Simulation summary

At the derived from r2SCAN and from the RPA on formation and cohesion (on r2SCAN's orbitals) level, CSTi<sub>2</sub> MAX phase shows an unsigned error in the DFT E<sub>form</sub> relative to RPA of 0.06 eV atom⁻¹.
At the derived from r2SCAN and from the RPA on formation and cohesion (on r2SCAN's orbitals) level, Rh3CuAl4 (P4/mmm) shows an unsigned error in the DFT E<sub>form</sub> relative to RPA of 0.06 eV atom⁻¹.